Calculated properties

With DFT (r2SCAN), we obtain for CsH5I2O6F4 (P21/c) an energy offset between the first and second valence bands of 0.00 eV.
Calculations on CsNaYCl5 (C2/c) with r2SCAN+rVV10 yield an energy offset between the first and second valence bands of 0.00 eV.
Calculations on YTaO4 (P21/c) with DFT (r2SCAN) yield an energy offset between the first and second valence bands of 0.00 eV.
With r2SCAN+rVV10, we obtain for Sr3Ce2ZrAs6 (C2/m) an energy offset between the first and second valence bands of 0.00 eV.
Calculations on C12H14CdI2N2 (C2/c) with r2SCAN+rVV10 yield an energy offset between the first and second valence bands of 0.00 eV.
With DFT (r2SCAN), we obtain for TlHSeO3 (P-1) an energy offset between the first and second valence bands of 0.54 eV.
Calculations on KNaPdTe2 (Cmc21) with r2SCAN+rVV10 yield an energy offset between the first and second valence bands of 0.00 eV.
With DFT (r2SCAN), we obtain for Sr2ScInS5 (Cmc21) an energy offset between the first and second valence bands of 0.04 eV.
With DFT (r2SCAN), we obtain for Li4Tm3YS8 (R-3m) an energy offset between the first and second valence bands of 0.03 eV.
Calculations on Li2O2 (Immm) with DFT (r2SCAN) yield an energy offset between the first and second valence bands of 0.15 eV.